Computed values

NaCl-type SrO, -2.4% axial strain along [111] at fixed cross-section; r²SCAN+D4; lowest zone-centre optic mode frequency (negative when imaginary): 228.3 cm^-1; average electronic part of the relative permittivity: 3.534; static refractive index n(0) averaged over directions: 1.880; double refraction (n$_{e}$ − n$_{o}$): -0.008; vs observed: unstrained SrO (Fm-3m): electronic permittivity = 3.3 (square of refractive index), refractive index = 1.87 (at 589.3 nm, 293 K)
orthorhombic TaVSi (space group Imma); DFT-PBEsol; lowest zone-centre optic mode frequency (negative when imaginary): 139.4 cm^-1; total EPC strength λ: 0.386; electronic mean free path ℓ at 300 K: 3.934 nm
RbMg4Sb3 (space group P4/mmm), at 2 GPa; PET-MAD-S 1.6+D3(BJ) (machine-learned potential); lowest zone-centre optic mode frequency (negative when imaginary): 65.53 cm^-1
tetragonal Pb$_{4}$Bi$_{2}$O (space group I4/mmm), lattice fixed to that of Ca$_{4}$Bi$_{2}$O; DFT-r2SCAN; lowest zone-centre optic mode frequency (negative when imaginary): -177.6 cm^-1
HfMo3C2N2 (space group P3m1); DFT-PBEsol; lowest zone-centre optic mode frequency (negative when imaginary): 110.4 cm^-1
NaIrF6 (space group R-3); DFT-PBEsol (remark: doubtful: two programs disagree under PBEsol); lowest zone-centre optic mode frequency (negative when imaginary): 50.36 cm^-1
orthorhombic YAl (space group Cmcm); MACE-MPA-0 (machine-learned potential); lowest zone-centre optic mode frequency (negative when imaginary): 109.4 cm^-1
rhombohedral ZrSe$_{2}$ (space group R$\bar{3}$m), lattice fixed to that of ZrS$_{2}$; r²SCAN+D3(BJ); lowest zone-centre optic mode frequency (negative when imaginary): 33.70 cm^-1
NiAs-type TiS; DFT (LDA); lowest zone-centre optic mode frequency (negative when imaginary): 263.2 cm^-1
triclinic Cu$_{2}$ZnSnS$_{3}$Se (space group P1), +2% axial strain along [010] at fixed cross-section; PET-OMAD-S+D3(BJ) (machine-learned potential); lowest zone-centre optic mode frequency (negative when imaginary): 64.78 cm^-1
Zr2NiAl (space group Pmm2); HISS; lowest zone-centre optic mode frequency (negative when imaginary): 78.80 cm^-1
La3Ga2 (space group I4/mmm); DFT-r2SCAN; lowest zone-centre optic mode frequency (negative when imaginary): 37.74 cm^-1
MgLaNi2P2 (space group P-3m1), -1.5% biaxial strain in the (11-20) plane, other dimensions held; MACE-MPA-0 (machine-learned potential); lowest zone-centre optic mode frequency (negative when imaginary): 98.28 cm^-1
orthorhombic SiCN$_{2}$ (space group Pmn2$_{1}$); DFT-PBEsol; lowest zone-centre optic mode frequency (negative when imaginary): 154.9 cm^-1; average electronic part of the relative permittivity: 5.687; static refractive index n(0) averaged over directions: 2.385
cubic Si$_{4}$GeC$_{3}$ (space group P$\bar{4}$3m), biaxial ε$_{∥}$ = +0.8%, (001) plane; DFT-r2SCAN; lowest zone-centre optic mode frequency (negative when imaginary): 216.0 cm^-1
InBiO4 (space group Cmmm); SevenNet-l3i5 (machine-learned potential); lowest zone-centre optic mode frequency (negative when imaginary): 79.45 cm^-1
rhombohedral Sc$_{2}$LaAl$_{9}$ (space group R$\bar{3}$m); DFT-PBEsol; lowest zone-centre optic mode frequency (negative when imaginary): 101.7 cm^-1; ρ$_{ab}$ (phonon-limited, 300 K): 28.89 uOhm cm; 300 K lattice-scattering resistivity along c: 41.53 uOhm cm; total EPC strength λ: 0.352; electronic mean free path ℓ at 300 K: 6.121 nm
monoclinic Hf$_{4}$TaNbC$_{6}$ (space group C2/m); PET-OMat-S (machine-learned potential); lowest zone-centre optic mode frequency (negative when imaginary): 106.0 cm^-1
Na2LiAg3C6 (space group R32), +2.25% uniaxial strain along [11-20], other dimensions held; DFT-r2SCAN; lowest zone-centre optic mode frequency (negative when imaginary): 37.44 cm^-1; average electronic part of the relative permittivity: 3.510; static refractive index n(0) averaged over directions: 1.874
orthorhombic Ag$_{2}$SnSe$_{3}$ (space group Imm2); DFT-PBEsol; lowest zone-centre optic mode frequency (negative when imaginary): 20.66 cm^-1
tetragonal Co$_{2}$HfSi$_{2}$ (space group I4/mmm), biaxial ε$_{∥}$ = +2%, (110) plane; DFT-PBEsol; lowest zone-centre optic mode frequency (negative when imaginary): 125.0 cm^-1
hexagonal ScInS$_{2}$ (space group P6$_{3}$/mmc); PET-OMAD-S (machine-learned potential); lowest zone-centre optic mode frequency (negative when imaginary): 39.35 cm^-1
cooperite (PtS); PET-OMAD-S (machine-learned potential); lowest zone-centre optic mode frequency (negative when imaginary): 105.4 cm^-1
rhombohedral Cu$_{2}$SnCl$_{6}$ (space group R3), biaxial ε$_{∥}$ = -1.5%, (0001) plane; r²SCAN+D3(BJ); lowest zone-centre optic mode frequency (negative when imaginary): 65.37 cm^-1